Computed values

According to r2SCAN, Ta2CoRhGe2 in Pm has a mean Bader charge (Ta) of 1.44 e, a mean Bader charge (Co) of -0.92 e, a mean Bader charge (Rh) of -1.31 e and a mean Bader charge (Ge) of -0.33 e.
At the r2SCAN+U level, ZrWO4 in R-3m shows a formation energy of -2.88 eV per atom.
According to r2SCAN, CuTlIF2 in P21/m has an electron effective mass of 1.20 electron masses.
According to r2SCAN+U, PaCo2Rb3O6 in C2/m has an electrons per atom (filled shells, Pa 5f) of 1.6, a band centre from the valence band top (filled shells, Pa 5f) of -1.95 eV, an electrons per atom (filled shells, O 2p) of 5.0 and a band centre from the valence band top (filled shells, O 2p) of -2.35 eV.
According to r2SCAN, SnLaBa in I4/mmm has a magnetic moment of 0.00 μB per atom.
According to r2SCAN, Pd7SrSb2P2 in C2/m has a permittivity at 633 nm (ε1) of -5.2 and a permittivity at 633 nm (ε2) of 14.
According to r2SCAN, Y4ThAs5 in I4/m has a logarithmic mean energy of the phonons that couple in r2SCAN of 18.6 meV and a product of λ and the phonons' mean square energy in r2SCAN of 65 meV².
At the r2SCAN+rVV10 level, C8H9F8N4NiSb in P4/nmm shows a field gradient Vzz (Ni) of 9.38 ×10²¹ V/m², a field gradient's asymmetry (Ni) of 0.00, a quadrupole coupling size (Ni) of 36.7 MHz, a highest NQR line (Ni) of 18.4 MHz, a field gradient Vzz (Sb) of -4.15 ×10²¹ V/m² and a field gradient's asymmetry (Sb) of 0.00.
At the r2SCAN level, TaSr2KO5 in Immm shows a computed least direct gap with spin-orbit coupling of 3.86 eV.
At the r2SCAN+rVV10 level, Cs2TeS3 in P21/c shows a computed least direct gap with spin-orbit coupling of 2.70 eV.
At the r2SCAN level, a chemically disordered alloy of PdSeS (S fraction 0.5) in P42/m shows a mean nearest neighbour distances (Pd–Se) of 2.45 Å and a mean nearest neighbour distances (Pd–S) of 2.37 Å.
According to HSE06, Co6TiGe6 in P6/mmm (-0.75% [0001] uniaxial strain) has a computed band gap of 0.00 eV.